r2SCAN run on Ge1 Si1 (Pmma) finished: unit cell volume = 85.45 Å³, number of formula units Z = 2, volume per atom = 21.36 Å³
r2SCAN+rVV10 run on Br1 Cl3 O4 Pb4 Sr2 (P1) finished: unit cell volume = 339.6 Å³, number of formula units Z = 1, volume per atom = 24.26 Å³